Simulation summary

formula & space group & method & remark & magnetic moment [μB per formula unit] \\
\hline
Fe1 P4 Si6 & P1 & r2SCAN & - & 0.00 \\
Ag3 Se3 Y1 & P-1 & r²SCAN+rVV10 & - & 0.00 \\
Bi1 Fe3 Ga1 Y1 & P-6m2 & PBEsol & - & 0.00 \\
molybdenum diselenide & P31m & r²SCAN+rVV10 & - & 0.00 \\
Ir1 La2 Si3 & P6/mmm & r²SCAN+rVV10 & - & 0.00 \\
FeMo & Pm-3m & PBEsol+SOC & another spin order may be lower & 1.82 \\
Ga1 Mn6 Si5 Zr1 & P-6m2 & optB88-vdW & other calculations of this phase find no net moment & 9.99 \\
As3 Co1 Mn3 Ru2 & Amm2 & r2SCAN & - & 11.49 \\
Hf1 O6 Pt2 & P-31m & r²SCAN+rVV10 & - & 0.00 \\
Ag2 Co1 Cu6 Ni6 & Fmm2 & PBEsol & another spin order may be lower & 4.42 \\
diarsenic trioxide & P-42_1c & PBE & - & 0.00 \\
Pd6BePb & P4/mmm & r2SCAN & - & 0.00 \\
Au1 Nb3 O28 Y12 & P2 & HSE06 & - & 0.00 \\
Na3GaP2 & I-42d & r2SCAN & - & 0.00 \\
Br1 Cl1 Nb2 O4 & Pmn2_1 & r²SCAN+rVV10 & - & 0.00 \\
AgCuZnSiTe4 & I-4 & r²SCAN+rVV10 & - & 0.00 \\